PBE gives Li3Te4TaO12 (P1) a cell volume (Z = 1) of 293.3 Å³.

SevenNet-0+D3(BJ) (machine-learned potential) predicts that BiVC2 (P63mc) (remark: doubtful: it relaxed to a cell whose proportions differ from the given one's by over 8%) has a cell volume of 117.1 Å³, a number of atoms in the cell of 8 and a volume per atom of 14.64 Å³.

SevenNet-0+D3(BJ) (machine-learned potential) gives Sr₃Al₃Ge₂TaO₁₄ (P321, no. 150) a cell volume of 305.5 Å³, a number of atoms in the cell of 23 and a volume per atom of 13.28 Å³.

SevenNet-0 (machine-learned potential) gives MgYCu2 (P63/mmc) a cell volume (Z = 2) of 151.0 Å³ and a volume per atom of 18.87 Å³.